formula; space group; case; method; spectral width of the emission at room temperature (h⁺ capture, initial q = -1) [eV]
SrBe₃O₄; P6̄2c; Ga atom occupying a Be lattice site, site 4f at 1/3 2/3 0.57; r²SCAN with HSE06 band edges; 0.87